Calculated properties

Compound, Symmetry, Case, Functional, Remark, Result
anatase O2Ti, I41/amd, Mg–Y defect pair (MgTi–YTi), HSE06, the host may rearrange around Mg_Ti–Y_Ti(+1); a lower state of Mg_Ti–Y_Ti(+1) may be missing, net spin moment at charge +1 2 μB
InGaZnO4, P2/m, "W on In's site next to a vacancy of Ga, an ordered alloy", HSE06, W_In–v_Ga can rearrange into a lower defect, net spin moment at charge +2 2 μB; net spin moment at charge +1 1 μB; net spin moment at charge -1 1 μB
wurtzite GaN, P63mc, Be on Ga's site next to interstitial F, HSE06, Be_Ga–F_i can rearrange into a lower defect, net spin moment at charge 0 0 μB; net spin moment at charge -1 1 μB; net spin moment at charge -2 0 μB
zinc-blende SZn, F-43m, Al–vacancy defect pair (AlZn–VZn), HSE06, the host may rearrange around Al_Zn–v_Zn(+1), net spin moment at charge +1 0 μB
cubic In2O3, -, Zr–vacancy defect pair (ZrIn–VIn), HSE06, Zr_In–v_In(+2) can rearrange into a lower defect; the host may rearrange around Zr_In–v_In(+2), net spin moment at charge +2 2 μB
CuAu-I ordered As2GaIn, -, "Be–Be defect pair (BeGa–BeGa), ordered alloy phase", HSE06, Be_Ga–Be_Ga(-2) can rearrange into a lower defect, net spin moment at charge -2 0 μB
monoclinic HfO2, P21/c, Ca–vacancy defect pair (CaHf–VO), HSE06, -, net spin moment at charge 0 0 μB; net spin moment at charge -1 1 μB; net spin moment at charge -2 0 μB
hexagonal La2O3, P-3m1, Hf on La's site next to Si on La's site, HSE06, the host may rearrange around Hf_La–Si_La(+5); another spin is within 0.1 eV, net spin moment at charge +5 3 μB
β-N4Si3, -, O–O defect pair (O_N–O_i), HSE06, -, net spin moment at charge 0 1 μB; net spin moment at charge -1 0 μB; net spin moment at charge -3 0 μB
4H-CSi, -, Ge–Si defect pair (GeSi–SiC), HSE06, Ge_Si–Si_C(+1) can rearrange into a lower defect, net spin moment at charge +1 1 μB